CrMoNb6 [#139] / r2SCAN meta-GGA / absorption of a small sphere in water (400 to 700 nm) 11 μm²/μm³ / absorption of a small sphere in water (700 to 1350 nm) 4.1 μm²/μm³
Au6Zn5 [Immm] / r2SCAN meta-GGA / absorption of a small sphere in water (400 to 700 nm) 17 μm²/μm³ / absorption of a small sphere in water (700 to 1350 nm) 1.3 μm²/μm³
Ga2Pd5Zr [#139] / r2SCAN meta-GGA / absorption of a small sphere in water (400 to 700 nm) 9.0 μm²/μm³ / absorption of a small sphere in water (700 to 1350 nm) 5.0 μm²/μm³
NiMgSi2 [#63] / r2SCAN meta-GGA / absorption of a small sphere in water (400 to 700 nm) 11 μm²/μm³ / absorption of a small sphere in water (700 to 1350 nm) 3.4 μm²/μm³